Al3Rh2Pd (P-3m1, trigonal); TM; unit cell volume (Z = 1): 80.96 Å³; volume per atom: 13.49 Å³
CAsO3 (R-3m, rhombohedral); HSE06+D3; cell volume (hexagonal axes, 30 atoms): 345.2 Å³
La3CoZn (Pmc21); DFT-r2SCAN; unit cell volume: 268.2 Å³; number of formula units Z: 2; volume per atom: 26.82 Å³
LuAg3Sc2S6 (P-31m); r²SCAN+rVV10; cell volume V (Z = 1): 233.0 Å³